crystal  symmetry  theory  result
SiTe  P-3m1  r2SCAN+rVV10  unit cell volume (8 atoms) 206.3 Å³; volume per atom 25.79 Å³
CsCl-type CoSi  Pm-3m  r²SCAN  unit cell volume 21.11 Å³; number of formula units Z 1
Sn<sub>4</sub>Se<sub>3</sub>S  Pmn2<sub>1</sub>, no. 31  r2SCAN+rVV10  unit cell volume 432.6 Å³; number of formula units Z 2
Ca3SnSe4  P4/mmm  r2SCAN+SOC  unit cell volume (Z = 1) 212.4 Å³
C<sub>14</sub>H<sub>8</sub>AuFeN<sub>7</sub>  C2/m, no. 12  r2SCAN+rVV10  unit cell volume (124 atoms) 1395 Å³; volume per atom 11.25 Å³
Sc5Ni2Pt  I4/mcm  r²SCAN  unit cell volume 598.7 Å³; number of atoms in the cell 32
ZnWO<sub>4</sub>  P2/c, no. 13  HSE  unit cell volume 133.2 Å³; number of formula units Z 2
PtSTe  Cm, no. 8  DFT-LDA  unit cell volume 400.2 Å³; number of formula units Z 6
Ta4V3W  P4/mmm  PET-OMAD-S (machine-learned potential)  unit cell volume 125.3 Å³; number of formula units Z 1; volume per atom 15.66 Å³
Ni<sub>8</sub>Cu<sub>3</sub>ZnGa<sub>2</sub>Ge<sub>5</sub>  P1, no. 1  r²SCAN  unit cell volume (19 atoms) 248.5 Å³
MnNbO4  I41md  PBE+U  unit cell volume 279.4 Å³; number of atoms in the cell 24
Cu2ScAlSe4  I-42m  r2SCAN+D3(BJ)+SOC  unit cell volume 359.4 Å³; number of atoms in the cell 16; volume per atom 22.47 Å³
CdGeP<sub>2</sub> chalcopyrite  -  PET-MAD-S 1.6 (machine-learned potential)  unit cell volume (16 atoms) 360.0 Å³; volume per atom 22.50 Å³
SnAs<sub>4</sub>Se<sub>7</sub>  P-3m1, no. 164  r2SCAN+rVV10  unit cell volume (Z = 1) 282.9 Å³
HfTeH<sub>2</sub>  R3m, no. 160  GGA-PBEsol  unit cell volume (hexagonal axes) 160.2 Å³; number of formula units Z 3
C10H18N2O8Zn  P21/c  r2SCAN+rVV10  unit cell volume (78 atoms) 703.6 Å³; volume per atom 9.020 Å³
HfPt<sub>2</sub>O<sub>6</sub>  P-31m, no. 162  r²SCAN  unit cell volume (9 atoms) 102.4 Å³
Ga<sub>4</sub>SbP<sub>3</sub>As<sub>2</sub>  Cm, no. 8  GFN1-xTB (tight binding)  unit cell volume 476.2 Å³; number of formula units Z 2
Sr<sub>3</sub>W<sub>2</sub>O<sub>9</sub>  R-3m, no. 166  HSE  unit cell volume (hexagonal axes, Z = 3) 539.5 Å³; volume per atom 12.84 Å³
HfWC<sub>2</sub>  I4<sub>1</sub>/amd, no. 141  r²SCAN  unit cell volume 180.0 Å³; number of formula units Z 4; volume per atom 11.25 Å³
GaAl<sub>3</sub>Sb<sub>3</sub>As  R3m, no. 160  vdW-DF3-opt1  unit cell volume (hexagonal axes) 660.7 Å³; number of formula units Z 3
GeSi<sub>2</sub>C<sub>3</sub>  Cm, no. 8  PET-OMat-S (machine-learned potential)  unit cell volume (Z = 2) 137.7 Å³
CsLiPaTe<sub>3</sub>  P2<sub>1</sub>/m, no. 11  r2SCAN+rVV10  unit cell volume 461.8 Å³; number of atoms in the cell 12
La<sub>3</sub>Ti<sub>2</sub>Ge<sub>2</sub>Si<sub>2</sub>N<sub>11</sub>  Pba2, no. 32  r²SCAN  unit cell volume (Z = 2) 560.4 Å³